Calculated properties

[r2SCAN meta-GGA] TlRuOsO6 (space group Ima2): distance between the nearest osmium and oxygen atoms = 1.84 Å, distance between the nearest ruthenium and oxygen atoms = 1.88 Å, distance between the nearest thallium and oxygen atoms = 2.79 Å
[r2SCAN+rVV10 with HSE06 band edges] bismoclite (bismuth oxychloride), C-on-O substitution (remark: further charges may be stable): charge-state transition level (4+/3+) referenced to the VBM = 1.44 eV, charge-state transition level (4+/3+) under the CBM = 2.14 eV, charge-state transition level (3+/2+) referenced to the VBM = 1.92 eV, charge-state transition level (3+/2+) under the CBM = 1.66 eV, charge-state transition level (2+/2−) referenced to the VBM = 2.18 eV, charge-state transition level (2+/2−) under the CBM = 1.40 eV
[r2SCAN meta-GGA] Mg3Ag4In2Ga2 (space group P-3m1): mean atomic volume = 20.1 Å^3/atom
[r2SCAN meta-GGA] LaIr3Pt2 (space group P6/mmm, hexagonal): incompressibility = 226 GPa
[r2SCAN meta-GGA] Sr2Au4Ge3Si (space group P-4m2, tetragonal): bulk resistivity times mean free path along the axis where the product is largest = 23.3 ×10⁻¹⁶ Ω m²
[r2SCAN meta-GGA] SrGa2Sn4 (space group Cmmm, orthorhombic): average QTAIM charge of Sr = 1.37 e, average QTAIM charge of Ga = -0.59 e, average QTAIM charge of Sn = -0.05 e
[r2SCAN meta-GGA] AgCrIO6 (space group P-31c, trigonal): distance between the nearest iodine and oxygen atoms = 1.90 Å, distance between the nearest chromium and oxygen atoms = 1.94 Å, distance between the nearest silver and oxygen atoms = 2.38 Å
[r2SCAN+U] Pd2TiO6 (space group P42/mnm): net magnetization = 0.00 μ_B/atom
[HSE06 hybrid DFT] Mg2VN3 (space group Cmc2_1, orthorhombic): computed minimum vertical gap between the valence and conduction bands = 3.43 eV
[r2SCAN meta-GGA] TlAgZnF6 (space group P-31c, trigonal), at 300 K: phonon frequency below which 50% of the heat is carried for a grain size of 100 nm = 33 cm-1, phonon frequency below which 90% of the heat is carried for a grain size of 100 nm = 197 cm-1
[r2SCAN+rVV10] BaAs2 (space group Pc, monoclinic): incompressibility = 38 GPa
[HSE06 hybrid DFT] BaSr2(AsO4)2 (space group R-3m, rhombohedral), O monovacancy, site 18h at 0.16 0.84 0.56 (remark: further charges may be stable; The perfect crystal gains by a distortion that a defect or a carrier set off in another calculation, so it is probably unstable at 0 K, and these numbers are for the undistorted form): charge-state transition level (2+/0) referenced to the VBM = 2.56 eV, charge-state transition level (2+/0) under the CBM = 3.54 eV